Computed values

Task: estimate the DFT (r2SCAN) result for Ba3Zn2NpO9 (space group P-3m1, trigonal).
Answer: formation energy -2.52 eV per atom

Q: What does r²SCAN+rVV10 give for SnSeS (space group P63mc, hexagonal)?
A: The mean electron effective mass is 0.35 electron masses.

Q: What does hybrid DFT (HSE06) give for the (101) surface plane of AgBSe2 (space group I-42d, tetragonal) (Ag-terminated, with Se beneath, from the bulk band edges)?
A: The surface electron affinity is 2.61 eV.

Q: What does hybrid DFT (HSE06) give for Rb2BiCo3F12 (space group C2/m, monoclinic)?
A: The calculated band gap is 1.39 eV.

Task: estimate the DFT (r2SCAN) result for YNi4Cu8 (space group I4/mmm, tetragonal).
Answer: colour CIELAB (L*) 81, colour CIELAB (a*) 0.00, colour CIELAB (b*) 1 and colour CIELAB (C*) 1

Task: estimate the r²SCAN+rVV10 result for PrGdH2Br4 (space group P-6m2, hexagonal).
Answer: distance to the next valence band of its spin 0.27 eV

Task: estimate the r²SCAN+rVV10 result for I4/mmm Sr4P2O (101) with a P212121 BaGeO3 (001) overlayer.
Answer: work of separation 0.729 J/m², shortest distance across 2.45 Å and interface dipole -0.662 eV

Q: What does DFT (r2SCAN) give for Ba8PdAu2P (space group P2/m)?
A: The electrons per atom (filled shells, Ba 5p) is 6.0, the band centre from the Fermi level (filled shells, Ba 5p) is -14.47 eV, the electrons per atom (filled shells, Pd 4d) is 9.7, the band centre from the Fermi level (filled shells, Pd 4d) is -2.93 eV, the electrons per atom (filled shells, Au 5d) is 9.9 and the band centre from the Fermi level (filled shells, Au 5d) is -4.79 eV.

Task: estimate the r²SCAN+rVV10 result for Ba2SiSe3S (space group P21, monoclinic).
Answer: bulk modulus 33 GPa

Task: estimate the DFT (r2SCAN) result for the (110) surface plane of SrCaAg (space group C2/m, monoclinic) (slab thickness = 8.1 Å).
Answer: density of states within about 0.2 eV of the Fermi level 0.749 states/eV per atom

Q: What does r²SCAN+U give for Hf2V2O9 (space group C2/m)?
A: The density is 5.34 g/cm³ and the energy above competing phases is 16 meV/atom.

Q: What does DFT (r2SCAN) give for Al5C3N (space group P63mc, hexagonal) (at a temperature of 300 K)?
A: The cubic forces at classical thermal displacements percent of harmonic is 13, the four phonon percent of heat carrying phonons scattering is 4 and the tunnelling percent of conductivity is 1.

Q: What does r²SCAN+D4 give for TaTe2 (space group C2/c)?
A: The barrier to sliding is 0.40 meV/Å² and the barrier to sliding, at the harder gap if there are two is 0.40 meV/Å².

Q: What does DFT (r2SCAN) give for CuBe (space group Pm-3m, cubic)?
A: The shear modulus is 80.5 GPa, the Young's modulus is 206 GPa, the Poisson ratio is 0.28, the density is 6.31 g/cm³, the hydrostatic bulk modulus is 156 GPa and the universal anisotropy index is 2.4.

Q: What does r²SCAN+SOC give for Tl3Sr2BiO8 (space group R3m, rhombohedral)?
A: The valence spin splitting is 16 meV, the conduction spin splitting is 33 meV and the conduction spin splitting coefficient α is 0.42 eV Å.

Q: What does DFT (r2SCAN) give for the (001) surface plane of HfW2TiO8 (space group Immm, orthorhombic) (slab thickness = 3.4 Å)?
A: The mean distance to the nearest neighbour is 1.939 Å, the distance between the film's outermost nuclei is 2.497 Å and the shortest distance between two atoms is 1.923 Å.

Q: What does DFT (r2SCAN) give for the (131) surface of Ca5VO6 (space group C2/m)?
A: The surface energy is 0.84 J/m².

Task: estimate the r²SCAN+rVV10 result for Zn2Sn2Sb3As (space group C2, monoclinic) (at a temperature of 600 K).
Answer: median free path (heat carriers) 86 nm, median speed (heat carriers) 2.1 km/s and median lifetime (heat carriers) 42 ps

Q: What does DFT (r2SCAN) give for Mg4Pt7Si6 (space group Im-3m)?
A: The interband ε2 (0.5 eV) is 16, the interband ε2 (0.75 eV) is 12, the interband ε2 (1 eV) is 11, the interband ε2 (1.25 eV) is 15, the interband ε2 (1.5 eV) is 21 and the interband ε2 (2 eV) is 26.

Q: What does DFT (r2SCAN) give for CaNiIrGe2 (space group I-4m2)?
A: The volume is 17.2 Å³ per atom.

Q: What does hybrid DFT (HSE06) give for Hf3Rh2Pt (space group P4/mmm, tetragonal) (remark: doubtful)?
A: The density of states within about 0.2 eV of the Fermi level is 0.729 states/eV per atom.

Q: What does hybrid DFT (HSE06) give for Cu3Hg2Ga3Te8 (space group P-4, tetragonal)?
A: The calculated band gap is 0.87 eV.

Q: What does DFT (r2SCAN) give for Ni2RhSb6 (space group P-31m)?
A: The mean interband ε2 from 800 to 2500 nm is 27.

Task: estimate the DFT (r2SCAN) result for La6Mg23As (space group Fm-3m).
Answer: root mean square Fermi speed 0.24 ×10⁶ m/s, coupling weighted logarithmic mean phonon energy 12 meV, coupling weighted root mean square phonon energy 17 meV, lambda times mean square phonon energy 130 meV², phonon energy below which half of lambda lies 10 meV and highest phonon energy 37 meV

Task: estimate the r²SCAN+U result for copper tungstate (CuWO4) (space group P-1, triclinic).
Answer: energy above hull 45 meV/atom and density 6.04 g/cm³
Experimentally, CuWO4 (distorted wolframite, P-1) has a density of 7.79 g/cm³ (single crystal, X-ray density, X-ray diffraction).

Task: estimate the r²SCAN+rVV10 result for NaScGa2I6 (space group R3, rhombohedral).
Answer: energy above hull 91 meV/atom, cohesive energy 2.95 eV/atom, density 4.32 g/cm³ and formation energy with spin-orbit coupling -0.926 eV/atom

Task: estimate the DFT (r2SCAN) result for SrPdCd4 (space group Pmma).
Answer: net magnetic moment 0.00 μB per atom

Q: What does r²SCAN+rVV10 give for amorphous zinc germanium indium oxide (Zn0.56Ge0.24In0.2O1.34) (remark: a learned potential made the glass; this method failed its lab check; its conductivities tend to be low)?
A: The Allen-Feldman thermal conductivity (100 K) is 0.418 W/(m K), the Allen-Feldman thermal conductivity (150 K) is 0.533 W/(m K), the Allen-Feldman thermal conductivity (200 K) is 0.606 W/(m K), the Allen-Feldman thermal conductivity (250 K) is 0.656 W/(m K), the Allen-Feldman thermal conductivity (400 K) is 0.732 W/(m K) and the Allen-Feldman thermal conductivity (500 K) is 0.755 W/(m K).

Q: What does r²SCAN+rVV10 with HSE06 band edges give for a Te vacancy (VTe) in BiSiTe3 (space group P-31m, trigonal) (remark: further charges may be stable)?
A: The zero phonon line (electron capture at charge +2) is 0.84 eV, the relaxation energy (electron capture at charge +2) is 0.70 eV, the mean phonon energy (electron capture at charge +2) is 9 meV, the lower bound on the Huang Rhys factor (electron capture at charge +2) is 77.6 and the classical barrier to nonradiative capture (electron capture at charge +2) is 0.01 eV.

Task: estimate the DFT (r2SCAN) result for ZrCrP (space group P4/nmm) (remark: metallic, and in good metals electrons carry most of the heat).
Answer: bulk over shear modulus 1.43, longitudinal sound speed 6.60 km/s, transverse sound speed 3.97 km/s, mean sound speed 4.39 km/s, Debye temperature 525 K and minimum lattice thermal conductivity 1.3 W/(m K)

Task: estimate the hybrid DFT (HSE06) result for Li2ZnOsO6 (space group R3, rhombohedral).
Answer: calculated band gap 2.02 eV

Q: What does DFT (r2SCAN) give for B2 ErZn?
A: The shear modulus is 39.4 GPa, the Young's modulus is 99.6 GPa, the Poisson ratio is 0.27, the density is 8.94 g/cm³, the hydrostatic bulk modulus is 70.6 GPa and the universal anisotropy index is 0.71.